Within r2SCAN, ordered Zr4Al0.5In0.5 (No. 83) is found to have a frequency of the lowest Γ-point optical mode (negative values denote imaginary frequencies) of 80.92 cm⁻¹. Al6 Au1 Si4 Tb2 (No. 166) was studied in r2SCAN, where its 3p orbital population per Si atom (occupied states) equals 3.2 and its mean energy of the filled silicon 3p states measured from the Fermi level equals -3.46 eV. Ru vacancy in RuAsTe (P21/c) was studied in r²SCAN with HSE06 band edges (remark: further charges may be stable), where its number of unpaired electrons in the +1 charge state equals 1, its number of unpaired electrons in the -1 charge state equals 1 and its number of unpaired electrons in the -2 charge state equals 0.00. N-type carriers in Cs2 Hg1 Se2 (No. 55) was studied in HSE06 + spin-orbit coupling, where its peak thermoelectric power factor per relaxation time at 300 K equals 6.6 ×10¹⁰ W/(m K² s), its peak thermoelectric power factor per relaxation time at 600 K equals 15 ×10¹⁰ W/(m K² s) and its peak thermoelectric power factor per relaxation time at 900 K equals 24 ×10¹⁰ W/(m K² s). Within LDA, the (11-22) face of Os3 Sc2 W1 (No. 194) is found to have a surface energy γ of 2.83 J/m². Ca4 Ge1 S5 (No. 79) was studied in r2SCAN, where its electron effective mass mn* (density of states) equals 0.90 m_0, its conduction band effective density of states Nc at 300 K equals 2.1e+19 cm⁻³, its E_CB2 − E_CB1 equals 0.49 eV, its effective mass of holes equals 0.90 m_0, its hole DOS effective mass equals 3.4 m_0 and its NV (300 K) equals 1.6e+20 cm⁻³. Within r2SCAN, Ir1 Pt4 V5 (No. 123) is found to have a V 3d partial density of states at the Fermi level per eV per V atom of 0.93, an Ir 5d partial density of states at the Fermi level per eV per Ir atom of 0.37 and a Pt 5d partial density of states at the Fermi level per eV per Pt atom of 0.19. Ni2 O7 V2 (No. 43) was studied in r²SCAN+U, where its density ρ equals 3.90 g/cm3 and its E_hull (compound itself excluded from the hull) equals 65 meV per atom. In1 Mg2 N1 (No. 194) was studied in r2SCAN, where its bare Drude plasma energy equals 4.91 eV, its minimum Drude plasma frequency over polarization directions equals 2.08 eV, its first (lowest) plasmon energy equals 8.88 eV, its Q_LSP (−ε′/ε″) at 633 nm equals 1.9 and its fraction of incident sunlight absorbed by an opaque specimen equals 33 %. Nb2 Ni6 Ta5 (No. 166) was studied in r2SCAN, where its interband imaginary permittivity ε″ at 0.5 eV equals 124, its interband imaginary permittivity ε″ at 0.75 eV equals 94, its interband imaginary permittivity ε″ at 1 eV equals 57, its interband imaginary permittivity ε″ at 1.25 eV equals 41, its interband imaginary permittivity ε″ at 1.5 eV equals 33 and its interband imaginary permittivity ε″ at 2 eV equals 23. Within r2SCAN, LaNiPdSbAs (P4/nmm) is found to have an ωp of 3.62 eV, a vF,rms of 5.45 ×10⁵ m/s, a resistivity–mean free path product (ρλ) of 21.5 ×10⁻¹⁶ Ω m², a lowest plasma frequency ωp of 2.61 eV, a largest principal value of ωp of 4.03 eV and a ρλ product along the best axis of 17.1 ×10⁻¹⁶ Ω m². Within r²SCAN with HSE06 band edges, the point defect Cl_O in weberite-type Y3TaO7 (No. 20) (8c site (0.18, 0.37, 0.54), most favorable growth conditions for this defect) (remark: further charges may be stable) is found to have a formation energy (charge +1, Fermi level at VBM) of -1.89 eV. Within r²SCAN+rVV10 and r²SCAN, S3 Ti1 (No. 11) is found to have a strongest infrared line wavenumber of 275 cm⁻¹, an infrared intensity IIR of the strongest IR-active phonon of 1015 km/mol, a total integrated IR intensity of 1323 km/mol and a highest longitudinal-optic (LO) polar mode frequency of 569 cm⁻¹. soluble anhydrite (CaSO4) (No. 180) was studied in r2SCAN (remark: signs depend on the cell's orientation), where its e14 coefficient equals -0.03 C/m2. Within r2SCAN, Ga3 Mg1 (No. 221) is found to have an ωp of 9.70 eV, a vF,rms of 14.0 ×10⁵ m/s and a resistivity–mean free path product (ρλ) of 7.78 ×10⁻¹⁶ Ω m². Within PBEsol, Al1 Fe14 Pb1 (No. 65) is found to have a density ρ of 8.932 g/cm3, a nearest-neighbor distance averaged over all atoms of 2.429 Å, a unit-cell edge length a of 5.883 Å, a b-axis length of 8.034 Å, a unit cell dimension c of 7.993 Å and a Pb-site bond length averaged over the 8 nearest neighbours of 2.548 Å. Within r2SCAN, Ti4AuGaC2 (P-6m2) is found to have a magnetisation μ0M of 0.041 T and a spin polarization P at the Fermi energy of -14 %. Within r²SCAN+rVV10, the cubic FeSi(100)/tetragonal Cu2HgSiTe4(001) interface is found to have a work of interfacial separation of 1.73 J/m², a shortest nearest-neighbor distance across the interface of 2.41 Å and an interfacial dipole energy of 0.25 eV. O2 Pr2 S1 (No. 164) was studied in r2SCAN, where its EFG tensor eigenvalue Vzz for O equals -1.25 ×10²¹ V/m², its (Vxx − Vyy)/Vzz at the O site equals 0.00, its magnitude of the O quadrupole coupling constant equals 0.772 MHz, its highest zero-field quadrupole resonance frequency of the O nuclei equals 0.232 MHz, its EFG tensor eigenvalue Vzz for S equals 1.00 ×10²¹ V/m² and its (Vxx − Vyy)/Vzz at the S site equals 0.00. Al3 Cr1 O6 (No. 7) was studied in r²SCAN+U, where its Al phonon band center equals 422 cm⁻¹, its Cr phonon band center equals 349 cm⁻¹ and its O phonon band center equals 531 cm⁻¹. Within HSE06, O vacancy in amorphous Sc2O3 (mean over sites) (remark: this method failed its lab check; a learned potential made the glass) is found to have a trap level Et − Ev (1+/2+) of 4.23 eV, a trap depth Ec − Et (1+/2+) of 1.25 eV, a trap level Et − Ev (0/1+) of 4.34 eV, a trap depth Ec − Et (0/1+) of 1.15 eV, a trap level Et − Ev (1−/0) of 5.03 eV and a trap depth Ec − Et (1−/0) of 0.45 eV. Within r2SCAN, HfCuGe2 (P4/nmm) is found to have a shortest Cu–Ge bond length of 2.46 Å, a shortest Ge–Ge bond length of 2.66 Å and a shortest Hf–Ge bond length of 2.78 Å. Within SOGGA, As2 Ga3 In3 Sb4 (No. 21) (1/1 superlattice) is found to have a density of states within about 0.4 eV of the Fermi energy of 0.413 states/eV per atom. Within r²SCAN + spin-orbit coupling, Al9 Ba1 Mn2 (No. 191) is found to have a spin part of the magnetisation of 0.19 T. Au2 Pd7 Sr3 (No. 166) was studied in r2SCAN, where its mean Bader charge on strontium atoms equals 1.38 e, its mean Bader charge on palladium atoms equals -0.47 e and its mean Bader charge on gold atoms equals -0.43 e. Au1 Si3 Th2 (No. 187) was studied in r2SCAN, where its mean Bader charge on thorium atoms equals 1.76 e, its mean Bader charge on gold atoms equals -1.63 e and its mean Bader charge on silicon atoms equals -0.63 e. Within r2SCAN, the 99Ru Mössbauer spectrum of BaRuIn4 (Pmma) is found to have a Ru Mössbauer shift δ (w.r.t. Ru metal) of -0.57 mm/s, a quadrupole coupling eQV_zz at the Ru site of 0.13 mm/s, an EFG tensor eigenvalue Vzz for Ru of 1.73 ×10²¹ V/m² and a (Vxx − Vyy)/Vzz at the Ru site of 0.67. Within r²SCAN+U, FePdO2 (R-3m) is found to have a highest magnetic moment on any atom of 3.94 μB, a magnetisation μ0M of 0.00 T, a modulus of the electron spin polarization P(EF) of 0.00 % and an energy of the lowest non-ferromagnetic order relative to the ferromagnetic state of -39 meV per magnetic atom. MgSO3·6H2O (No. 146) was studied in r²SCAN+rVV10, where its magnitude of the S quadrupole coupling constant equals 36.0 MHz and its highest zero-field quadrupole resonance frequency of the S nuclei equals 18.0 MHz. LaPdGe2 (Immm) was studied in r2SCAN, where its shortest Ge–Ge bond length equals 2.47 Å, its shortest Pd–Ge bond length equals 2.52 Å and its shortest La–Ge bond length equals 3.11 Å. Within r²SCAN + spin-orbit coupling, Cr2AlB2 (P4/mbm) is found to have a magneto-crystalline anisotropy energy density K_MCA of 0.21 MJ/m³ and a MAE of 0.030 meV per magnetic atom. Within r2SCAN, Ag3 Au2 Zn9 (No. 12) is found to have a real part ε1 of the complex permittivity for 633 nm light of -17 and an Im(ε) at 633 nm of 21.